Simulation summary

Sr0.5Pb0.5ZrO3/Ca0.5Pb0.5Zr0.75Hf0.25O3 on Sr0.5Pb0.5ZrO3(001) / a dielectric-dependent hybrid with spin–orbit coupling (remark: this method failed a lab check: barrier for electrons) / E<sub>c</sub>(Ca<sub>0.5</sub>Pb<sub>0.5</sub>Zr<sub>0.75</sub>Hf<sub>0.25</sub>O<sub>3</sub>) - E<sub>c</sub>(Sr<sub>0.5</sub>Pb<sub>0.5</sub>ZrO<sub>3</sub>): 0.260 eV
Al<sub>0.8125</sub>In<sub>0.1875</sub>N–Ga<sub>0.6875</sub>Al<sub>0.3125</sub>N heterointerface (substrate: AlN(0001)) / HSE06 with spin–orbit coupling / E<sub>c</sub>(Ga0.6875Al0.3125N) - E<sub>c</sub>(Al0.8125In0.1875N): 0.183 eV / computed E<sub>g</sub>(Ga0.6875Al0.3125N): 3.97 eV
In<sub>0.0625</sub>Al<sub>0.75</sub>Ga<sub>0.1875</sub>Sb–InAs heterointerface (substrate: In<sub>0.1875</sub>Ga<sub>0.8125</sub>Sb(001)) / HSE06 with spin–orbit coupling / E<sub>c</sub>(InAs) - E<sub>c</sub>(In<sub>0.0625</sub>Al<sub>0.75</sub>Ga<sub>0.1875</sub>Sb): -1.46 eV / E<sub>v</sub>(In<sub>0.0625</sub>Al<sub>0.75</sub>Ga<sub>0.1875</sub>Sb) - E<sub>v</sub>(InAs): 0.189 eV / computed E<sub>g</sub>(In<sub>0.0625</sub>Al<sub>0.75</sub>Ga<sub>0.1875</sub>Sb): 1.41 eV / computed E<sub>g</sub>(InAs): 0.139 eV
Cd<sub>0.5</sub>Hg<sub>0.5</sub>Te–MgTe heterointerface (substrate: CdTe(001)) / HSE06 with spin–orbit coupling / E<sub>c</sub>(MgTe) - E<sub>c</sub>(Cd0.5Hg0.5Te): 1.61 eV / E<sub>v</sub>(Cd0.5Hg0.5Te) - E<sub>v</sub>(MgTe): 0.904 eV / computed E<sub>g</sub>(Cd0.5Hg0.5Te): 0.425 eV / computed E<sub>g</sub>(MgTe): 2.93 eV
Zn0.25Mg0.75S0.75Se0.25/Ge on GaAs(110) / HSE06 with spin–orbit coupling (remark: this method failed a lab check: barrier for electrons) / E<sub>c</sub>(Ge) - E<sub>c</sub>(Zn<sub>0.25</sub>Mg<sub>0.75</sub>S<sub>0.75</sub>Se<sub>0.25</sub>): -0.307 eV
GaP<sub>0.4375</sub>As<sub>0.5625</sub>–Ga<sub>0.0625</sub>Al<sub>0.9375</sub>As heterointerface (substrate: Al<sub>0.6875</sub>Ga<sub>0.3125</sub>As(001)) / HSE06 with spin–orbit coupling / E<sub>c</sub>(Ga0.0625Al0.9375As) - E<sub>c</sub>(GaP0.4375As0.5625): -0.094 eV / E<sub>v</sub>(GaP0.4375As0.5625) - E<sub>v</sub>(Ga0.0625Al0.9375As): 0.435 eV / computed E<sub>g</sub>(GaP0.4375As0.5625): 1.644 eV / computed E<sub>g</sub>(Ga0.0625Al0.9375As): 1.984 eV
Ga<sub>0.0625</sub>In<sub>0.9375</sub>P–AlAs heterointerface (substrate: AlAs(001)) / HSE06 with spin–orbit coupling / E<sub>c</sub>(AlAs) - E<sub>c</sub>(Ga0.0625In0.9375P): 0.324 eV / E<sub>v</sub>(Ga0.0625In0.9375P) - E<sub>v</sub>(AlAs): 0.217 eV / computed E<sub>g</sub>(Ga0.0625In0.9375P): 1.45 eV / computed E<sub>g</sub>(AlAs): 1.99 eV
Ge–Al<sub>0.375</sub>In<sub>0.625</sub>P heterointerface (substrate: GaAs(110)) / HSE06 with spin–orbit coupling (remark: this method failed a lab check: barrier for electrons) / E<sub>c</sub>(Al0.375In0.625P) - E<sub>c</sub>(Ge): 0.206 eV